{"formula": "LuGeF7", "sg": "P212121", "xc": "r²SCAN", "unit cell volume (36 atoms) [Å³]": 457.9}
{"formula": "KVO2(SO4)·H2O", "sg": "P212121", "xc": "r²SCAN", "unit cell volume (Z = 4) [Å³]": 573.6, "volume per atom [Å³]": 11.95}